Computed values

Calculations on orthorhombic TaNbBi₂ in Imm2, #44 with DFT (PBEsol) yield a cell volume V of 178.8 Å³ and a number of formula units Z of 2. With r2SCAN+U, we obtain for MnPdF4 in Pmn21 a cell volume V of 163.0 Å³, a number of formula units Z of 2 and a volume per atom of 13.58 Å³. With r2SCAN meta-GGA, we obtain for monoclinic CaAu₃Ge₂ in C2/m, #12 a cell volume V of 469.0 Å³, a number of formula units Z of 4 and a volume per atom of 19.54 Å³. Calculations on cubic HfAuCu₄ in F-43m, #216 with r2SCAN meta-GGA yield a cell volume V (24 atoms) of 326.4 Å³.